Calculated properties

At the r2SCAN with HSE06 band edges level, Si on Al's site in Al4SiO8 (C2/m) (site 4i at 0.46 0 0.28, in the growth that favours it most) shows a formation energy at the VBM for charge state +1 of -3.41 eV and a formation energy at the VBM for charge state -1 of 7.22 eV.
According to r2SCAN with HSE06 band edges, a vacant Sr site in Sr3ZnPtO6 (R-3c) (growth conditions most conducive to defect formation) (remark: further charges may be stable) has a formation energy at the VBM for charge state -1 of 3.65 eV and a formation energy at the VBM for charge state -2 of 4.67 eV.
At the r2SCAN with HSE06 band edges level, Ca vacancy in BaCa(CO3)2 (P21/m) (in the growth that favours it most) (remark: further charges may be stable) shows a formation energy at the VBM for charge state -1 of 4.10 eV and a formation energy at the VBM for charge state -2 of 6.19 eV.
At the r2SCAN+rVV10 with HSE06 band edges level, a vacant Sb site in SrSbS2F (P-1) (2i, frac. coords. 0.27 0.6 0.63, growth conditions minimizing the defect's E_form) shows a formation energy at the VBM for charge state +1 of -0.04 eV and a formation energy at the VBM for charge state -1 of 1.90 eV.
At the r2SCAN+rVV10 with HSE06 band edges level, Sb on the Ge site in α-GeTe (growth conditions most conducive to defect formation) (remark: further charges may be stable) shows a formation energy at the VBM for charge state +1 of 0.32 eV and a formation energy at the VBM for charge state 0 of 1.05 eV.
At the r2SCAN with HSE06 band edges level, N on the O site in SrZr(PO4)2 (P-1) (2i, frac. coords. 0.19 0.42 0.97, growth conditions minimizing the defect's E_form) shows a formation energy at the VBM for charge state +3 of -1.18 eV, a formation energy at the VBM for charge state +2 of -0.61 eV, a formation energy at the VBM for charge state 0 of 2.45 eV and a formation energy at the VBM for charge state -1 of 4.59 eV.
According to r2SCAN with HSE06 band edges, antisite C on the B sublattice in CaB2C2 (I4/mcm) (growth conditions most conducive to defect formation) has a formation energy at the VBM for charge state +1 of -0.35 eV and a formation energy at the VBM for charge state 0 of 0.62 eV.
According to r2SCAN+rVV10 with HSE06 band edges, a vacant Zn site in HgZn2Te3 (Cc) (4a site, fractional coordinates 0.0, 0.25, 0.5, growth limit where the defect forms most readily) has a formation energy at the VBM for charge state +2 of 1.83 eV, a formation energy at the VBM for charge state 0 of 1.76 eV, a formation energy at the VBM for charge state -1 of 1.79 eV and a formation energy at the VBM for charge state -2 of 1.90 eV.
According to r2SCAN with HSE06 band edges, Bi vacancy in BiZn2VO6 (P-1) (in the growth that favours it most) has a formation energy at the VBM for charge state +1 of 2.99 eV, a formation energy at the VBM for charge state 0 of 4.39 eV, a formation energy at the VBM for charge state -1 of 6.11 eV, a formation energy at the VBM for charge state -2 of 7.36 eV and a formation energy at the VBM for charge state -3 of 9.41 eV.
At the r2SCAN with HSE06 band edges level, Cl on the Se site in FeSbSe (P21/c) (growth conditions most conducive to defect formation) shows a formation energy at the VBM for charge state +1 of 0.68 eV, a formation energy at the VBM for charge state 0 of 1.26 eV and a formation energy at the VBM for charge state -1 of 2.54 eV.
At the r2SCAN with HSE06 band edges level, P on the S site in KNaS (Pnma) (growth conditions most conducive to defect formation) shows a formation energy at the VBM for charge state +3 of -0.77 eV, a formation energy at the VBM for charge state +2 of -0.13 eV, a formation energy at the VBM for charge state +1 of 0.23 eV, a formation energy at the VBM for charge state 0 of 0.92 eV and a formation energy at the VBM for charge state -1 of 3.02 eV.
According to r2SCAN+rVV10 with HSE06 band edges, the Cd self-interstitial in RbCdCl3 (Pnma) (growth conditions most conducive to defect formation) (remark: further charges may be stable) has a formation energy at the VBM for charge state +2 of -4.29 eV, a formation energy at the VBM for charge state +1 of -1.07 eV and a formation energy at the VBM for charge state 0 of 1.98 eV.
At the r2SCAN with HSE06 band edges level, H at an interstitial site in LiC2O2 (C2/m) (growth conditions most conducive to defect formation) shows a formation energy at the VBM for charge state +1 of -0.02 eV, a formation energy at the VBM for charge state 0 of 2.35 eV and a formation energy at the VBM for charge state -1 of 4.07 eV.
According to r2SCAN+rVV10 with HSE06 band edges, Al vacancy in Sr3Al2As4 (C2/c) (in the growth that favours it most) (remark: further charges may be stable) has a formation energy at the VBM for charge state -3 of 4.16 eV.
According to r2SCAN+rVV10 with HSE06 band edges, Sb on the Te site in Tl2TeO3 (P21/c) (growth conditions most conducive to defect formation) (remark: further charges may be stable) has a formation energy at the VBM for charge state +1 of 0.69 eV and a formation energy at the VBM for charge state -1 of 2.62 eV.
According to r2SCAN with HSE06 band edges, antisite As on the Al sublattice in GaAl3As4 (P-43m) (growth conditions most conducive to defect formation) has a formation energy at the VBM for charge state +2 of -0.09 eV, a formation energy at the VBM for charge state +1 of 0.53 eV, a formation energy at the VBM for charge state 0 of 1.60 eV, a formation energy at the VBM for charge state -1 of 3.73 eV and a formation energy at the VBM for charge state -2 of 5.86 eV.